Na2AgBr3 (P-3m1, trigonal)
functional: PBEsol, harmonic
upper bound over lower bound of the lowest phononic bandgap from DFT-PBEsol (taken as 1 without a gap): 1
phonon zero-point energy (ZPE) with the PBEsol functional: 18.4 meV atom⁻¹
PBEsol vibrational entropy S_vib at 298 K: 279.0 J/(mol K)

YRhB4 (Cmmm)
functional: PBEsol, harmonic
upper bound over lower bound of the lowest phononic bandgap from DFT-PBEsol (taken as 1 without a gap): 1.2
phonon zero-point energy (ZPE) with the PBEsol functional: 84.5 meV atom⁻¹
PBEsol vibrational entropy S_vib at 298 K: 86.4 J/(mol K)

CaZnB2 (R3m, rhombohedral)
functional: PBEsol, harmonic
upper bound over lower bound of the lowest phononic bandgap from DFT-PBEsol (taken as 1 without a gap): 1.03
phonon zero-point energy (ZPE) with the PBEsol functional: 63.6 meV atom⁻¹
PBEsol vibrational entropy S_vib at 298 K: 87.6 J/(mol K)
PBEsol harmonic phonon heat capacity CV at 298 K: 77.2 J/(mol K)

ordered Na0.25Li0.75F (R-3m, rhombohedral)
functional: PBEsol, harmonic
upper bound over lower bound of the lowest phononic bandgap from DFT-PBEsol (taken as 1 without a gap): 1
phonon zero-point energy (ZPE) with the PBEsol functional: 53.0 meV atom⁻¹
PBEsol vibrational entropy S_vib at 298 K: 41.4 J/(mol K)
PBEsol harmonic phonon heat capacity CV at 298 K: 42.2 J/(mol K)

Be2BPN4 (I-4, tetragonal)
functional: PBEsol, harmonic
upper bound over lower bound of the lowest phononic bandgap from DFT-PBEsol (taken as 1 without a gap): 1
phonon zero-point energy (ZPE) with the PBEsol functional: 129.1 meV atom⁻¹
PBEsol vibrational entropy S_vib at 298 K: 45.6 J/(mol K)

CdAs2 (Pna21, orthorhombic)
functional: PBEsol, harmonic
upper bound over lower bound of the lowest phononic bandgap from DFT-PBEsol (taken as 1 without a gap): 1.07
phonon zero-point energy (ZPE) with the PBEsol functional: 27.2 meV atom⁻¹
PBEsol vibrational entropy S_vib at 298 K: 116.7 J/(mol K)

SrIr2Ge2 (I4/mmm, tetragonal), element: Ge
functional: PBEsol, harmonic
upper bound over lower bound of the lowest phononic bandgap from DFT-PBEsol (taken as 1 without a gap): 1.51
phonon zero-point energy (ZPE) with the PBEsol functional: 29.3 meV atom⁻¹
PBEsol vibrational entropy S_vib at 298 K: 175.0 J/(mol K)
normalized first moment of the Ge partial phonon DOS (PBEsol): 205 1/cm
PBEsol average force constant of germanium: 194 N/m
1D u_rms (Ge, 0 K, PBEsol): 0.037 Å

CsCe2N3 (P-3m1)
functional: PBEsol, harmonic
upper bound over lower bound of the lowest phononic bandgap from DFT-PBEsol (taken as 1 without a gap): 1
phonon zero-point energy (ZPE) with the PBEsol functional: 40.9 meV atom⁻¹
PBEsol vibrational entropy S_vib at 298 K: 184.2 J/(mol K)
PBEsol harmonic phonon heat capacity CV at 298 K: 133.2 J/(mol K)

filled skutterudite LaOs4Sb12, element: La
functional: PBEsol, harmonic
upper bound over lower bound of the lowest phononic bandgap from DFT-PBEsol (taken as 1 without a gap): 1
phonon zero-point energy (ZPE) with the PBEsol functional: 25.2 meV atom⁻¹
PBEsol vibrational entropy S_vib at 298 K: 651 J/(mol K)
PBEsol harmonic phonon heat capacity CV at 298 K: 408 J/(mol K)
normalized first moment of the La partial phonon DOS (PBEsol): 56 1/cm
1D u_rms (La, 298 K, PBEsol): 0.155 Å

Ca2InF7 (Aem2, orthorhombic)
functional: PBEsol, harmonic
upper bound over lower bound of the lowest phononic bandgap from DFT-PBEsol (taken as 1 without a gap): 1
phonon zero-point energy (ZPE) with the PBEsol functional: 47.1 meV atom⁻¹
PBEsol vibrational entropy S_vib at 298 K: 247 J/(mol K)
PBEsol harmonic phonon heat capacity CV at 298 K: 217 J/(mol K)

LiZr2N3 (C2/m)
functional: PBEsol, harmonic
upper bound over lower bound of the lowest phononic bandgap from DFT-PBEsol (taken as 1 without a gap): 1
phonon zero-point energy (ZPE) with the PBEsol functional: 65.5 meV atom⁻¹
PBEsol vibrational entropy S_vib at 298 K: 108.6 J/(mol K)

K3CuC4 (Ibam, orthorhombic)
functional: PBEsol, harmonic
upper bound over lower bound of the lowest phononic bandgap from DFT-PBEsol (taken as 1 without a gap): 1.11
phonon zero-point energy (ZPE) with the PBEsol functional: 62.2 meV atom⁻¹
PBEsol vibrational entropy S_vib at 298 K: 251.2 J/(mol K)

GdCo3B2 (P6/mmm, hexagonal)
functional: PBEsol, harmonic
upper bound over lower bound of the lowest phononic bandgap from DFT-PBEsol (taken as 1 without a gap): 1.06
phonon zero-point energy (ZPE) with the PBEsol functional: 54.6 meV atom⁻¹
PBEsol vibrational entropy S_vib at 298 K: 138.0 J/(mol K)

Y3InBr3 (Pm-3m), element: Y
functional: PBEsol, harmonic
upper bound over lower bound of the lowest phononic bandgap from DFT-PBEsol (taken as 1 without a gap): 1.09
phonon zero-point energy (ZPE) with the PBEsol functional: 21.4 meV atom⁻¹
PBEsol vibrational entropy S_vib at 298 K: 299.6 J/(mol K)
normalized first moment of the Y partial phonon DOS (PBEsol): 125 1/cm
PBEsol average force constant of yttrium: 94 N/m
1D u_rms (Y, 0 K, PBEsol): 0.043 Å

perovskite LiNiH3
functional: PBEsol, harmonic
upper bound over lower bound of the lowest phononic bandgap from DFT-PBEsol (taken as 1 without a gap): 2.48
phonon zero-point energy (ZPE) with the PBEsol functional: 125.7 meV atom⁻¹
PBEsol vibrational entropy S_vib at 298 K: 63.0 J/(mol K)
PBEsol harmonic phonon heat capacity CV at 298 K: 73.0 J/(mol K)

AgHg2AuO4 (P-1, triclinic)
functional: PBEsol, harmonic
upper bound over lower bound of the lowest phononic bandgap from DFT-PBEsol (taken as 1 without a gap): 1.01
phonon zero-point energy (ZPE) with the PBEsol functional: 47.4 meV atom⁻¹
PBEsol vibrational entropy S_vib at 298 K: 260.0 J/(mol K)

BaPtAs (P-6m2, hexagonal)
functional: PBEsol, harmonic
upper bound over lower bound of the lowest phononic bandgap from DFT-PBEsol (taken as 1 without a gap): 1.61
phonon zero-point energy (ZPE) with the PBEsol functional: 18.9 meV atom⁻¹
PBEsol vibrational entropy S_vib at 298 K: 139.5 J/(mol K)
PBEsol harmonic phonon heat capacity CV at 298 K: 72.9 J/(mol K)

Ta2Sn (Pnma, orthorhombic), element: Sn
functional: PBEsol, harmonic
upper bound over lower bound of the lowest phononic bandgap from DFT-PBEsol (taken as 1 without a gap): 1
phonon zero-point energy (ZPE) with the PBEsol functional: 25.5 meV atom⁻¹
PBEsol vibrational entropy S_vib at 298 K: 111.3 J/(mol K)
normalized first moment of the Sn partial phonon DOS (PBEsol): 157 1/cm
PBEsol average force constant of tin: 184 N/m
1D u_rms (Sn, 0 K, PBEsol): 0.0321 Å

ordered Hf0.5Ti0.5Ru (P4/mmm, tetragonal)
functional: PBEsol, harmonic
upper bound over lower bound of the lowest phononic bandgap from DFT-PBEsol (taken as 1 without a gap): 1
phonon zero-point energy (ZPE) with the PBEsol functional: 34.2 meV atom⁻¹
PBEsol vibrational entropy S_vib at 298 K: 60.2 J/(mol K)

TlScAlF7 (Pm, monoclinic), element: Tl
functional: PBEsol, harmonic
upper bound over lower bound of the lowest phononic bandgap from DFT-PBEsol (taken as 1 without a gap): 1.04
phonon zero-point energy (ZPE) with the PBEsol functional: 52.0 meV atom⁻¹
PBEsol vibrational entropy S_vib at 298 K: 270 J/(mol K)
normalized first moment of the Tl partial phonon DOS (PBEsol): 44 1/cm
PBEsol average force constant of thallium: 32 N/m

KLa2CuSeS3 (Cmcm, orthorhombic), element: K
functional: PBEsol, harmonic
upper bound over lower bound of the lowest phononic bandgap from DFT-PBEsol (taken as 1 without a gap): 1
phonon zero-point energy (ZPE) with the PBEsol functional: 28.1 meV atom⁻¹
PBEsol vibrational entropy S_vib at 298 K: 297.6 J/(mol K)
normalized first moment of the K partial phonon DOS (PBEsol): 87 1/cm
PBEsol average force constant of potassium: 19 N/m
1D u_rms (K, 0 K, PBEsol): 0.0723 Å

LiBaPO4 (P31c, trigonal)
functional: PBEsol, harmonic
upper bound over lower bound of the lowest phononic bandgap from DFT-PBEsol (taken as 1 without a gap): 1.36
phonon zero-point energy (ZPE) with the PBEsol functional: 80.0 meV atom⁻¹
PBEsol vibrational entropy S_vib at 298 K: 144.2 J/(mol K)
PBEsol harmonic phonon heat capacity CV at 298 K: 121.8 J/(mol K)

Sc2TcIn (P4/mmm, tetragonal)
functional: PBEsol, harmonic
upper bound over lower bound of the lowest phononic bandgap from DFT-PBEsol (taken as 1 without a gap): 1
phonon zero-point energy (ZPE) with the PBEsol functional: 30.0 meV atom⁻¹
PBEsol vibrational entropy S_vib at 298 K: 137.6 J/(mol K)
PBEsol harmonic phonon heat capacity CV at 298 K: 94.0 J/(mol K)

CaBN (Cmcm)
functional: PBEsol, harmonic
upper bound over lower bound of the lowest phononic bandgap from DFT-PBEsol (taken as 1 without a gap): 2
phonon zero-point energy (ZPE) with the PBEsol functional: 81.2 meV atom⁻¹
PBEsol vibrational entropy S_vib at 298 K: 47.7 J/(mol K)